DFT results

MgAg/c-BN (001) interface by r2SCAN → interfacial energy γ 3.66 J m-2
GdSi/In₂AsP (110) interface by r2SCAN → interfacial energy γ -0.19 J m-2
TaSi₂/Si (111) interface, with interfacial Ge by r2SCAN → interfacial energy γ 1.81 J m-2
ScAu/6H-SiC (0001̄) interface by r2SCAN → interfacial energy γ 1.47 J m-2
ScPd₂Ga/InAlAs₂ (110) interface by r2SCAN → interfacial energy γ 0.61 J m-2
TiSi/CdS (0001̄) interface by r2SCAN → interfacial energy γ -0.27 J m-2
TiB₂/AlAs (001) interface by r2SCAN → interfacial energy γ 2.40 J m-2
Nb₃Ga/4H-SiC (0001̄) interface by r2SCAN → interfacial energy γ 1.38 J m-2
YCu5 on 6H-SiC(0001) by r2SCAN → interfacial energy γ 1.22 J m-2
Sr₅Ge₃/Ge (110) interface by r2SCAN → interfacial energy γ 0.28 J m-2
PdSi/diamond (111) interface by r2SCAN → interfacial energy γ 3.28 J m-2
Ru on GaP(001) by r2SCAN → interfacial energy γ 1.17 J m-2
Sc₃CoC₄/c-BN (110) interface by r2SCAN → interfacial energy γ 1.89 J m-2
CoGa3 on Si(001) by r2SCAN → interfacial energy γ 0.86 J m-2
Ta₃Sb/6H-SiC (0001̄) interface by r2SCAN → interfacial energy γ 1.98 J m-2
Rh₃Te₂/Si (110) interface by r2SCAN → interfacial energy γ -0.69 J m-2
Sc/AlP (001) interface by r2SCAN → interfacial energy γ -1.68 J m-2
YB12 on GaN(10-10) by r2SCAN → interfacial energy γ 2.02 J m-2
TaPt2 on AlGaN2(000-1) by r2SCAN → interfacial energy γ 2.03 J m-2
α-FeSi₂/Si (110) interface, with interfacial Te by r2SCAN → interfacial energy γ 1.51 J m-2
Ho on CdS(0001) by r2SCAN → interfacial energy γ -4.02 J m-2
NiSi/Si (100) interface, with interfacial Al by r2SCAN → interfacial energy γ 1.26 J m-2
Rh on H-terminated diamond(111) by r2SCAN → interfacial energy γ 1.39 J m-2
Y₃Au₂/Ge (100) interface by r2SCAN → interfacial energy γ -1.15 J m-2
VP on Si(001) by r2SCAN → interfacial energy γ 1.90 J m-2
RhTe₂/Si (111) interface by r2SCAN → interfacial energy γ 0.19 J m-2
TiNi₃/Si (111) interface by r2SCAN → interfacial energy γ 0.81 J m-2
CrP2 on AlGaN2(0001) by r2SCAN → interfacial energy γ 1.81 J m-2
TaB/InAlAs₂ (001) interface by r2SCAN → interfacial energy γ 2.07 J m-2
RhSi/CdTe (001) interface by r2SCAN → interfacial energy γ 1.16 J m-2
Pt2Si on CdZnTe2(001) by r2SCAN → interfacial energy γ 0.95 J m-2
Pt/AlGaAs₂ (001) interface by r2SCAN → interfacial energy γ -1.31 J m-2